Crystal & Space group & Theory & Result \\
\hline
monoclinic Rh5Cu & C2/m, monoclinic & r2SCAN meta-GGA & volume of the conventional unit cell (12 atoms) 161.3 Å³; volume per atom 13.44 Å³ \\
CaPb3Cl4F4 & P4mm & r2SCAN meta-GGA & cell volume V 235.6 Å³; number of atoms in the cell 12; volume per atom 19.63 Å³ \\
cubic SrLaIr4 & F-43m, cubic & PBEsol+U & conventional cell volume (Z = 4) 447.0 Å³ \\
tetragonal HfMn2Al5 & I4/mmm, tetragonal & DFT (PBEsol) & volume of the unit cell (Z = 2) 235.1 Å³ \\
Lu4Ta2O11 & P2 & DFT (PBE) & unit cell volume (17 atoms) 222.7 Å³; volume per atom 13.10 Å³ \\
orthorhombic MgSnSb2 & Ima2, orthorhombic & PBE+D3 & unit cell volume 440.9 Å³; number of atoms in the cell 16; volume per atom 27.56 Å³ \\
tetragonal Sr2TiNbO6 & P4/mmm, tetragonal & SevenNet-0 (machine-learned potential) & cell volume V (10 atoms) 130.2 Å³ \\
wurtzite zinc(II) oxide & P6_3mc, hexagonal & revPBE & cell volume V (Z = 2) 50.11 Å³ \\
hexagonal Hf4PbO2 & P6_3/mmc, hexagonal & r2SCAN meta-GGA & conventional cell volume 230.9 Å³; number of atoms in the cell 14 \\
orthorhombic manganese monoxide & Cmmm, orthorhombic & r2SCAN+U & unit cell volume 344.4 Å³; number of formula units Z 14 \\
triclinic Rb6Fe6SnSi17O48 & P1, triclinic & r2SCAN+U & unit cell volume 1193 Å³; number of atoms in the cell 78 \\
monoclinic RbTlCuCl4 & P2_1/m, monoclinic & r2SCAN+rVV10 & unit cell volume (14 atoms) 395.5 Å³ \\
cubic TaRu3H & Pm-3m, cubic & r2SCAN meta-GGA & volume of the conventional unit cell 60.10 Å³; number of formula units Z 1; volume per atom 12.02 Å³ \\
fcc Ca & Fm-3m & PET-MAD-S 1.6 (machine-learned potential) & unit-cell volume (4 atoms) 172.5 Å³ \\
trigonal FrK2F3 & P-3m1, trigonal & LAK & conventional cell volume 130.4 Å³; number of atoms in the cell 6 \\
cubic LaZn4Pd & F-43m, cubic & HISS & conventional cell volume (Z = 4) 431.6 Å³ \\
trigonal HfPt2SSe5 & P3m1, trigonal & r2SCAN+D3(BJ) & volume of the conventional unit cell 199.4 Å³; number of atoms in the cell 9 \\
Sc2Co & I4/mcm & HSE12s & cell volume (Z = 4) 223.1 Å³ \\
rhombohedral LaCl2Br & R-3m, rhombohedral & r2SCAN+rVV10 & unit cell volume (hexagonal axes, 24 atoms) 661.4 Å³ \\
tetragonal Mg14CuFeO16 & P4/mmm, tetragonal & DFT (PBEsol) & unit cell volume 299.8 Å³; number of formula units Z 1 \\
hcp ruthenium metal & - & DFT (PBEsol) & unit cell volume 26.59 Å³; number of atoms in the cell 2; volume per atom 13.30 Å³ \\
orthorhombic HfZr2Pt3 & Immm, orthorhombic & PET-MAD-S 1.6 (machine-learned potential) & conventional cell volume 227.8 Å³; number of atoms in the cell 12 \\
TiPtSi2 & Pmn21 & PET-OMat-S (machine-learned potential) & volume of the conventional unit cell (8 atoms) 116.4 Å³ \\
rhombohedral BeHg4SSe4 & R3m, rhombohedral & PET-OMat-S (machine-learned potential) & unit cell volume (hexagonal axes) 816.5 Å³; number of atoms in the cell 30; volume per atom 27.22 Å³ \\